Computed values

With r²SCAN, we obtain for RuFe3Ta4 (P4/mmm) an energy above the convex hull of 43 meV/atom, a cohesive energy of 6.66 eV/atom, a DOS at the Fermi level of 0.58 per eV per atom, a bare linear specific-heat coefficient γ_b of 11.04 mJ/(mol K²), a D_calc of 13.93 g/cm^3 and a formation energy with SOC of -0.161 eV/atom. Calculations on Sn4Cu3IrLa2 (P-4m2) with r²SCAN yield an energy above the convex hull of 54 meV/atom, a cohesive energy of 4.48 eV/atom, a DOS at the Fermi level of 0.47 per eV per atom, a bare linear specific-heat coefficient γ_b of 11.0 mJ/(mol K²), a D_calc of 8.70 g/cm^3 and a formation energy with SOC of -0.507 eV/atom. Calculations on HfRh4Ga3 (P4/mmm) with r²SCAN yield an energy above the convex hull of 2 meV/atom, a cohesive energy of 5.43 eV/atom, a DOS at the Fermi level of 0.35 per eV per atom, a bare linear specific-heat coefficient γ_b of 6.64 mJ/(mol K²), a D_calc of 11.51 g/cm^3 and a formation energy with SOC of -0.850 eV/atom. With r2SCAN+rVV10, we obtain for Ba4SbTe2 (I41/amd) an energy above the convex hull of 115 meV/atom, a cohesive energy of 3.97 eV/atom, a DOS at the Fermi level of 0.25 per eV per atom, a bare linear specific-heat coefficient γ_b of 4.20 mJ/(mol K²), a D_calc of 4.85 g/cm^3 and a formation energy with SOC of -1.579 eV/atom. Calculations on Na3Ca2ZrO6 (C2/m) with r²SCAN yield an energy above the convex hull of 71 meV/atom, a cohesive energy of 5.12 eV/atom, a DOS at the Fermi level of 0.54 per eV per atom, a bare linear specific-heat coefficient γ_b of 15.4 mJ/(mol K²) and a D_calc of 3.52 g/cm^3. With r²SCAN, we obtain for GaPtV6 (Amm2) an energy above the convex hull of 99 meV/atom, a cohesive energy of 4.86 eV/atom, a DOS at the Fermi level of 0.80 per eV per atom, a bare linear specific-heat coefficient γ_b of 15.12 mJ/(mol K²), a D_calc of 8.65 g/cm^3 and a formation energy with SOC of -0.292 eV/atom. With r²SCAN, we obtain for Y3RuGa3Ge2 (P-62m) an energy above the convex hull of 0.0 meV/atom, a cohesive energy of 4.70 eV/atom, a DOS at the Fermi level of 0.30 per eV per atom, a bare linear specific-heat coefficient γ_b of 6.39 mJ/(mol K²) and a D_calc of 6.76 g/cm^3. With r²SCAN, we obtain for GaV6Ti (Amm2) an energy above the convex hull of 65 meV/atom, a cohesive energy of 4.54 eV/atom, a DOS at the Fermi level of 0.84 per eV per atom, a bare linear specific-heat coefficient γ_b of 15.92 mJ/(mol K²) and a D_calc of 6.22 g/cm^3. Calculations on AlCe3 (Pm-3m) with r²SCAN yield an energy above the convex hull of 0.0 meV/atom, a cohesive energy of 4.11 eV/atom, a DOS at the Fermi level of 1.62 per eV per atom, a bare linear specific-heat coefficient γ_b of 15.24 mJ/(mol K²) and a D_calc of 6.97 g/cm^3. Experimentally, AlCe3 (hexagonal, P63/mmc) has a density of 6.342 g/cm³ (X-ray density). Experimentally, AlCe3 (α, Ni3Sn type, P63/mmc) has a Sommerfeld coefficient of 255.2 mJ/(mol K²) (high-temperature value, above magnetic order, specific heat). With r²SCAN, we obtain for Ta2Rh6B (Fm-3m) an energy above the convex hull of 3 meV/atom, a cohesive energy of 6.71 eV/atom, a DOS at the Fermi level of 0.53 per eV per atom, a bare linear specific-heat coefficient γ_b of 11.25 mJ/(mol K²), a D_calc of 13.32 g/cm^3 and a formation energy with SOC of -0.626 eV/atom. With r²SCAN, we obtain for InAuBa (P-62m) an energy above the convex hull of 38 meV/atom, a cohesive energy of 3.32 eV/atom, a DOS at the Fermi level of 0.62 per eV per atom, a bare linear specific-heat coefficient γ_b of 4.38 mJ/(mol K²), a D_calc of 8.47 g/cm^3 and a formation energy with SOC of -0.698 eV/atom. With r²SCAN, we obtain for ZrNiRhZn (I-4m2) an energy above the convex hull of 52 meV/atom, a cohesive energy of 4.90 eV/atom, a DOS at the Fermi level of 0.34 per eV per atom, a bare linear specific-heat coefficient γ_b of 3.20 mJ/(mol K²) and a D_calc of 9.01 g/cm^3. Calculations on InCuNd (P-62m) with r²SCAN yield an energy above the convex hull of 0.0 meV/atom, a DOS at the Fermi level of 0.58 per eV per atom, a bare linear specific-heat coefficient γ_b of 4.11 mJ/(mol K²) and a D_calc of 7.96 g/cm^3. With r²SCAN, we obtain for V4MoPt5 (P4/mmm) an energy above the convex hull of 44 meV/atom, a cohesive energy of 5.84 eV/atom, a DOS at the Fermi level of 0.80 per eV per atom, a bare linear specific-heat coefficient γ_b of 18.9 mJ/(mol K²), a D_calc of 14.67 g/cm^3 and a formation energy with SOC of -0.564 eV/atom. With r²SCAN, we obtain for Ni2CeSb2 (P4/nmm) an energy above the convex hull of 0.0 meV/atom, a cohesive energy of 4.37 eV/atom, a DOS at the Fermi level of 0.49 per eV per atom, a bare linear specific-heat coefficient γ_b of 5.80 mJ/(mol K²), a D_calc of 8.37 g/cm^3 and a formation energy with SOC of -0.691 eV/atom. Calculations on MgRhPd2B (P4/mmm) with r²SCAN yield an energy above the convex hull of 68 meV/atom, a cohesive energy of 4.81 eV/atom, a DOS at the Fermi level of 0.04 per eV per atom, a bare linear specific-heat coefficient γ_b of 0.55 mJ/(mol K²) and a D_calc of 8.34 g/cm^3. With r²SCAN, we obtain for AlZnPdZr (F-43m) an energy above the convex hull of 73 meV/atom, a cohesive energy of 4.31 eV/atom, a DOS at the Fermi level of 0.32 per eV per atom, a bare linear specific-heat coefficient γ_b of 3.04 mJ/(mol K²) and a D_calc of 7.34 g/cm^3. With r²SCAN, we obtain for Sc4P3 (I-43d) an energy above the convex hull of 43 meV/atom, a cohesive energy of 5.21 eV/atom, a DOS at the Fermi level of 0.92 per eV per atom, a bare linear specific-heat coefficient γ_b of 15.12 mJ/(mol K²) and a D_calc of 3.63 g/cm^3. Calculations on Ca3Pd2Ag4 (C2/m) with r²SCAN yield an energy above the convex hull of 79 meV/atom, a cohesive energy of 3.24 eV/atom, a DOS at the Fermi level of 0.34 per eV per atom, a bare linear specific-heat coefficient γ_b of 7.20 mJ/(mol K²) and a D_calc of 6.38 g/cm^3. Calculations on HfRuGe (P-62m) with r²SCAN yield an energy above the convex hull of 20 meV/atom, a cohesive energy of 6.31 eV/atom, a DOS at the Fermi level of 0.36 per eV per atom, a bare linear specific-heat coefficient γ_b of 2.52 mJ/(mol K²), a D_calc of 12.04 g/cm^3 and a formation energy with SOC of -0.796 eV/atom. Calculations on PtLaBa2 (Amm2) with r2SCAN+rVV10 yield an energy above the convex hull of 97 meV/atom, a cohesive energy of 4.22 eV/atom, a DOS at the Fermi level of 0.83 per eV per atom, a bare linear specific-heat coefficient γ_b of 7.80 mJ/(mol K²), a D_calc of 5.93 g/cm^3 and a formation energy with SOC of -0.499 eV/atom. Calculations on ordered Sr0.5Ca0.5Cu2 (Immm) with r²SCAN yield an energy above the convex hull of 57 meV/atom, a cohesive energy of 3.29 eV/atom, a DOS at the Fermi level of 0.38 per eV per atom, a bare linear specific-heat coefficient γ_b of 2.67 mJ/(mol K²) and a D_calc of 5.11 g/cm^3. With r²SCAN, we obtain for Rh5CoHf6 (Cmmm) an energy above the convex hull of 59 meV/atom, a cohesive energy of 6.64 eV/atom, a DOS at the Fermi level of 0.72 per eV per atom, a bare linear specific-heat coefficient γ_b of 20.4 mJ/(mol K²), a D_calc of 13.34 g/cm^3 and a formation energy with SOC of -0.806 eV/atom. Calculations on La2Rh4Sn3Ge (P-4m2) with r²SCAN yield an energy above the convex hull of 42 meV/atom, a cohesive energy of 5.14 eV/atom, a DOS at the Fermi level of 0.60 per eV per atom, a bare linear specific-heat coefficient γ_b of 14.1 mJ/(mol K²), a D_calc of 8.79 g/cm^3 and a formation energy with SOC of -0.811 eV/atom. With r²SCAN, we obtain for AlZn4Cu7 (P-1) an energy above the convex hull of 20 meV/atom, a cohesive energy of 3.18 eV/atom, a DOS at the Fermi level of 0.26 per eV per atom, a bare linear specific-heat coefficient γ_b of 7.3 mJ/(mol K²) and a D_calc of 8.23 g/cm^3. Calculations on TiV3Mo3 (P-1) with r²SCAN yield an energy above the convex hull of 40 meV/atom, a cohesive energy of 5.16 eV/atom, a DOS at the Fermi level of 0.99 per eV per atom, a bare linear specific-heat coefficient γ_b of 16.38 mJ/(mol K²) and a D_calc of 7.88 g/cm^3. With r2SCAN+rVV10, we obtain for Au4Sr3As2 (C2/m) an energy above the convex hull of 25 meV/atom, a cohesive energy of 3.95 eV/atom, a DOS at the Fermi level of 0.19 per eV per atom, a bare linear specific-heat coefficient γ_b of 3.96 mJ/(mol K²), a D_calc of 9.04 g/cm^3 and a formation energy with SOC of -0.929 eV/atom. Calculations on BiIrMg (F-43m) with r²SCAN yield an energy above the convex hull of 79 meV/atom, a cohesive energy of 3.90 eV/atom, a DOS at the Fermi level of 0.65 per eV per atom, a bare linear specific-heat coefficient γ_b of 4.59 mJ/(mol K²), a D_calc of 10.81 g/cm^3 and a formation energy with SOC of -0.115 eV/atom. With r2SCAN+rVV10, we obtain for TiMn2Tl2Te6 (C2/m) an energy above the convex hull of 47 meV/atom, a cohesive energy of 3.37 eV/atom, a DOS at the Fermi level of 0.42 per eV per atom, a bare linear specific-heat coefficient γ_b of 11.0 mJ/(mol K²), a D_calc of 6.70 g/cm^3 and a formation energy with SOC of -0.479 eV/atom. Calculations on RhPbAg2F8 (P2/m) with r²SCAN yield an energy above the convex hull of 34 meV/atom, a cohesive energy of 3.53 eV/atom, a DOS at the Fermi level of 0.44 per eV per atom, a bare linear specific-heat coefficient γ_b of 12.4 mJ/(mol K²), a D_calc of 6.51 g/cm^3 and a formation energy with SOC of -1.743 eV/atom. With r²SCAN, we obtain for Ti2ZnGa (P4/mmm) an energy above the convex hull of 11 meV/atom, a cohesive energy of 3.84 eV/atom, a DOS at the Fermi level of 0.29 per eV per atom, a bare linear specific-heat coefficient γ_b of 2.72 mJ/(mol K²) and a D_calc of 6.17 g/cm^3. With r²SCAN, we obtain for Pd6Y2Sb3 (P-62m) an energy above the convex hull of 148 meV/atom, a cohesive energy of 4.40 eV/atom, a DOS at the Fermi level of 0.41 per eV per atom, a bare linear specific-heat coefficient γ_b of 10.6 mJ/(mol K²), a D_calc of 8.67 g/cm^3 and a formation energy with SOC of -0.714 eV/atom.